Computed values

Ra2NiPaO6 (space group #225) by r²SCAN+U -> electronic density of states N(E_F) with SO coupling 0.19 per eV per atom
LiAg2InCl6 (space group #146) by r2SCAN -> E above hull 13 meV/atom, E_coh 2.97 eV/atom, ρ 4.02 g/cc
FeIr3 (space group P4/mmm) by r2SCAN -> electronic density of states N(E_F) with SO coupling 0.77 per eV per atom, spin-orbit-corrected cohesive energy E_coh 6.01 eV/atom
BiAsN (space group #8) by r²SCAN+rVV10 -> E above hull 101 meV/atom, E_coh 3.41 eV/atom, ρ 5.67 g/cc, formation energy per atom including spin-orbit coupling 0.085 eV/atom
CuGaI3Br (space group #1) by r²SCAN+rVV10 -> splitting of the top two valence bands 0.01 eV
LiAlSe2 (space group Pna21) by r2SCAN -> spontaneous polarization 55.3 μC/cm², upper bound on the polarization switching barrier 129 meV/atom, upper limit on the depth of the polar energy well 129 meV/atom, upper bound on the ideal switching field 46.4 MV/cm, nonpolar reference energy per atom above the polar state 129 meV/atom
H3BOF4 (space group #2), at 6 GPa by r²SCAN+D3(BJ) (remark: doubtful: two programs disagree under rVV10) -> longest F bond length in the first coordination shell 1.586 Å, (V − V_0)/V_0 -15.93 %
MgZnCu2N (space group #123) by HSE06 (remark: doubtful: it includes the strain energy of another functional's geometry) -> formation enthalpy 0.3 eV/atom
Nb3CrB7 (space group #63) by r2SCAN -> formation enthalpy -0.7 eV/atom
FeNiAl2 (space group P4/mmm) by r2SCAN -> ε_2 at 0.5 eV excluding the intraband (Drude) term 66, ε_2 at 0.75 eV excluding the intraband (Drude) term 77, ε_2 at 1 eV excluding the intraband (Drude) term 35, ε_2 at 1.25 eV excluding the intraband (Drude) term 36, ε_2 at 1.5 eV excluding the intraband (Drude) term 31, ε_2 at 2 eV excluding the intraband (Drude) term 16
CrB3 (space group R-3m) by LDA (remark: doubtful: the average over energy may be far from the value at the Fermi level itself, and can even change the other way) -> density of electronic states g(E) within roughly 0.2 eV on either side of the Fermi level 0.170 states/eV per atom
K3Ag3SbAs (space group #160) by SOGGA11 -> median optical transition energy 2.919 eV
Sc2OsZn (space group #123) by r²SCAN+rVV10 -> ρ 8.26 g/cc, energy above the lowest-energy combination of other phases -25 meV/atom, E_coh 5.16 eV/atom, N(E_F) 0.51 per eV per atom
Ba3Se2S (space group #15) by r²SCAN+rVV10 -> hole eff. mass (13° from bc-plane normal) 0.88 m_0, m*_h,b 0.91 m_0, hole effective mass at 13° from the c axis 0.95 m_0
BaNiAuGa2 (space group #129) by r2SCAN -> real part of the dielectric constant at a wavelength of 633 nm -10, absorptive part ε_2 of the complex permittivity for 633 nm light 15
ordered Mg0.75Cd0.125Zn0.125O (space group #123), electron transport by HSE06+SOC -> largest ratio of power factor to scattering time at 300 K 2.4 ×10¹⁰ W/(m K² s), largest ratio of power factor to scattering time at 600 K 6.6 ×10¹⁰ W/(m K² s), largest ratio of power factor to scattering time at 900 K 12 ×10¹⁰ W/(m K² s)
Cs2Al2O(AsO4)2 (space group #2) by HSE06 -> electronic part of the relative permittivity (ε_el) 2.47, optical refractive index 1.57, birefringence Δn 0.021, reflectivity below the band gap 0.049, electronic dipole polarizability 20.9 Å³ per formula unit
C16H20Cl2NiO10 (space group #2) by r²SCAN+rVV10 -> C24 1.9 GPa, C25 0.3 GPa, C26 5.6 GPa, C34 1.1 GPa, C35 -11.9 GPa, C36 2.4 GPa
ordered Sn0.25Si0.125Ge0.625 (space group #8) by r2SCAN -> frequency of the lowest Γ-point optical mode (negative values denote imaginary frequencies) 49.44 cm⁻¹
ErCrTeO6 (space group #163), temperature: 300, mass of: Er, mass: 141.0 by Boltzmann equation in r²SCAN+U, with Er's mass set to 141 (remark: without scattering by spins) -> Tr(κ_ph)/3 at T = 300 K from the phonon Boltzmann equation at the r2SCAN+U level, with one atomic species assigned a different mass 12.97 W/(m·K), lattice thermal conductivity along the most conductive direction at 300 K from the Boltzmann transport equation (r2SCAN+U, atomic mass of one element changed) 13.70 W/(m·K), smallest principal value of the lattice thermal conductivity tensor at 300 K from the Boltzmann transport equation with r²SCAN+U and a modified mass for one element 11.51 W/(m·K), r²SCAN+U Boltzmann-transport phonon thermal conductivity anisotropy factor (maximum/minimum) at 300 K with one element's atomic mass altered 1.19, r2SCAN+U BTE mean phonon thermal conductivity κ_ph at 300 K with no isotope disorder and the mass of one element substituted 13.14 W/(m·K), a-axis lattice thermal conductivity at 300 K (BTE, r2SCAN+U, atomic mass of one element modified) 13.70 W/(m·K)
CsOsNO3 (space group #62), (010) slab, 3.6 Å film by HISS+SOC -> E_vac − E_CBM 3.2 eV
Mg2Pd8Ga (space group C2/m) by r2SCAN -> average Bader volume of Mg 5.4 Å^3, average Bader volume of Pd 17.9 Å^3, average Bader volume of Ga 12.0 Å^3
Pt2Cu3Ni3 (space group #69) by HSE06 (remark: doubtful) -> ΔE_mix vs. Pm-3m PtNi3 and Pm-3m PtCu3 1.714 meV/atom
Rb2MnBrCl6 (space group #12) by HSE06 (remark: the magnetic order is undecided) -> net magnetic moment μ 0.0 μB per atom